Simulation summary

YTiPdCu (space group F-43m) was studied in optB88-vdW, where its net spin moment equals 0.2 μB/atom.

Ga4SnO7 (space group Pmn21) was studied in HSE, where its net spin moment equals 0.0 μB/atom.

Within r²SCAN, CrAl₃ (space group Pmmn) is found to have a net spin moment of 0.0 μB/atom.

SrGeO₃ (space group R3̄) was studied in r²SCAN, where its net spin moment equals 0.0 μB/atom.

HfCrZn4 (space group F-43m) was studied in r²SCAN, where its net spin moment equals 0.3 μB/atom.

Within r2SCAN+rVV10, Sc₂Te₂Se (space group Fddd) is found to have a net spin moment of 0.0 μB/atom.

FeRh4Ge2 (space group R-3m) was studied in r²SCAN, where its net spin moment equals 0.6 μB/atom.

Ta₄CrMn₃ (space group P4/mmm) was studied in r²SCAN, where its net spin moment equals 0.1 μB/atom.

Within HSEsol, LaGaTe2 (space group R-3m) is found to have a net spin moment of 0.0 μB/atom.

Within r2SCAN+rVV10, Fr₄CrS₄ (space group P4₂/nmc) is found to have a net spin moment of 0.0 μB/atom.

Ti₆FeP₂ (space group P6̄2m) was studied in r²SCAN, where its net spin moment equals 0.0 μB/atom.

ordered VSe₀.₇₅S₁.₂₅ (space group Cm) was studied in HSE06+D3(BJ), where its net spin moment equals 0.4 μB/atom.

Within r²SCAN, LaTi₄Pd₂ (space group I4₁/amd) is found to have a net spin moment of 0.0 μB/atom.

Ti₂TaVN₆ (space group P222₁) was studied in r²SCAN, where its net spin moment equals 0.0 μB/atom.

Within r²SCAN, Hf₂Ir₅Be₂In (space group P4/mbm) is found to have a net spin moment of 0.0 μB/atom.

Within GGA-PBEsol, CeGa (space group Cmcm) (+1% biaxial strain in the (001) plane) is found to have a net spin moment of 0.5 μB/atom.

Ba₂Ru₃O₈ (space group C2/m) was studied in r²SCAN, where its net spin moment equals 0.0 μB/atom.

ordered CoGa₀.₅Al₀.₅ (space group P4/mmm) was studied in r²SCAN, where its net spin moment equals 0.0 μB/atom.

SrMg2CoH8 (space group P-3m1) was studied in r²SCAN, where its net spin moment equals 0.0 μB/atom.

Within r²SCAN, AlSeF₇ (space group Cc) is found to have a net spin moment of 0.0 μB/atom.

Within r²SCAN, Ni₅Ir₄ (space group I4/mmm) is found to have a net spin moment of 0.5 μB/atom.

Within r²SCAN, HfTi₅N₅ (space group C2/m) is found to have a net spin moment of 0.0 μB/atom.

MnCo₂Pt₉ (space group P4/mmm) was studied in GGA-PBEsol, where its net spin moment equals 0.8 μB/atom.

Within HISS, Fe10CoPd (space group P-1) is found to have a net spin moment of 2.6 μB/atom.